the Ba$_{3}$Ge$_{5}$ (1 1 1) surface in Cmcm was studied in DFT (r2SCAN) (remark: on (111), C next to Ba, O to Ba and Ge), where its dissociation barrier of adsorbed CO$_{2}$ (r2SCAN) equals 1.38 eV, its transition-state energy E$_{TS}$ for dissociative adsorption of CO$_{2}$ (r²SCAN) equals -0.49 eV and its r2SCAN energy of CO$_{2}$ fragments coadsorbed on neighboring sites equals -0.80 eV.